Ba1 Pb1 Si1 (space group Pmn2₁), temperature: 300 by Boltzmann equation in r2SCAN => r2SCAN direction-averaged lattice thermal conductivity κ_L at 300 K 0.48 W m⁻¹ K⁻¹, smallest eigenvalue of the κ_L tensor at 300 K (r2SCAN-BTE) 0.40 W m⁻¹ K⁻¹, ratio of κ_L in the most conductive direction to that in the least conductive at 300 K (Boltzmann transport, r²SCAN) 1.43, ⟨Γ/ω⟩ (phonon BTE, r2SCAN, 300 K) 4.50 %, off-diagonal share of the lattice thermal conductivity at 300 K from r2SCAN Boltzmann transport 20.31 %